First-principles data

Formula & Symmetry & Case & Theory & Remark & Result \\
\hline
vanadium germanide VGe$_{2}$ & I4/mmm & - & SCAN+rVV10 & - & electronic DOS in a window of about ±0.2 eV centered on the Fermi energy 0.406 states/eV per atom; ⟨v$_{F}$⟩ 5.154 10⁵ m/s \\
Mn-Ru compound Mn$_{5}$Ru & P$\bar{6}$2m & - & MS-B86bl & - & electronic DOS in a window of about ±0.2 eV centered on the Fermi energy 1.208 states/eV per atom \\
titanium zinc germanide Ti$_{2}$ZnGe$_{3}$ & - & (110)-cut slab, about 8 Å thick (on the ordered crystal's own axes), with Mn for the outermost Ti & HSE06 & - & electronic DOS in a window of about ±0.2 eV centered on the Fermi energy 0.312 states/eV per atom; spin polarization around the Fermi energy -0.84 %; largest single-site spin moment (m$_{max}$) 3.969 Bohr magnetons \\
Heusler MgNi2In & Fm-3m & - & r2SCAN & - & electronic DOS in a window of about ±0.2 eV centered on the Fermi energy 0.595 states/eV per atom; ⟨v$_{F}$⟩ 5.694 10⁵ m/s \\
Mn-Fe-Al compound MnFe$_{2}$Al$_{4}$ & R$\bar{3}$m & - & revTPSS & not the ground state & electronic DOS in a window of about ±0.2 eV centered on the Fermi energy 0.350 states/eV per atom; spin polarization around the Fermi energy -11.70 %; largest single-site spin moment (m$_{max}$) 2.889 Bohr magnetons \\
osmium rhenium oxide OsReO$_{6}$ & - & 2D sheet, +1.6% biaxial strain in its plane & r²SCAN+rVV10 & - & electronic DOS in a window of about ±0.2 eV centered on the Fermi energy 0.281 states/eV per atom; spin polarization around the Fermi energy 29.78 %; largest single-site spin moment (m$_{max}$) 0.683 Bohr magnetons \\
Co-Pt compound Co$_{5}$Pt$_{4}$ & - & (110)-cut slab, about 11 Å thick ({100} on the underlying cubic axes), with Fe for the outermost Co & PBEsol & - & electronic DOS in a window of about ±0.2 eV centered on the Fermi energy 1.093 states/eV per atom; spin polarization around the Fermi energy -56.92 %; largest single-site spin moment (m$_{max}$) 2.998 Bohr magnetons \\
LaYCuZn & F-43m & on the lattice of LaYAgZn & r2SCAN & - & electronic DOS in a window of about ±0.2 eV centered on the Fermi energy 0.785 states/eV per atom; ⟨v$_{F}$⟩ 3.927 10⁵ m/s \\
Sr-In-Bi compound Sr$_{2}$In$_{2}$Bi & Cmmm & - & mBEEF & - & electronic DOS in a window of about ±0.2 eV centered on the Fermi energy 0.431 states/eV per atom \\
Pt-Ag compound Pt$_{5}$Ag$_{4}$ & I4/mmm & - & LAK & - & electronic DOS in a window of about ±0.2 eV centered on the Fermi energy 0.481 states/eV per atom \\
manganese cobalt germanide Mn$_{2}$CoGe & F$\bar{4}$3m & +1.5% uniaxial strain along [001] & PBEsol & doubtful & electronic DOS in a window of about ±0.2 eV centered on the Fermi energy 0.822 states/eV per atom; ⟨v$_{F}$⟩ 1.243 10⁵ m/s; spin polarization around the Fermi energy 96.90 %; largest single-site spin moment (m$_{max}$) 2.640 Bohr magnetons; strain energy per atom 0.813 meV per atom; uniaxial stress (tension positive) 1.657 GPa \\
Zr-Pd-Bi compound ZrPd$_{6}$Bi & P4/mmm & - & BEEF-vdW & doubtful & electronic DOS in a window of about ±0.2 eV centered on the Fermi energy 0.501 states/eV per atom \\
HfNbSe2Te2 & P-3m1 & on the lattice of HfTiSe2Te2 & r²SCAN+rVV10 & - & electronic DOS in a window of about ±0.2 eV centered on the Fermi energy 0.537 states/eV per atom \\
platinum palladium silver boride PtPdAgB & R3m & (11$\bar{2}$0) facet, 6.1 Å film & HSE06 & doubtful & electronic DOS in a window of about ±0.2 eV centered on the Fermi energy 0.188 states/eV per atom \\
CTe$_{2}$ & Cmce & at 4 GPa & HSE06+D3(BJ) & - & electronic DOS in a window of about ±0.2 eV centered on the Fermi energy 0.089 states/eV per atom \\
scandium hafnium nitride Sc$_{4}$HfN$_{4}$ & R$\bar{3}$m & (10$\bar{1}$1) facet, 8.2 Å film & HSE03 & - & electronic DOS in a window of about ±0.2 eV centered on the Fermi energy 0.279 states/eV per atom \\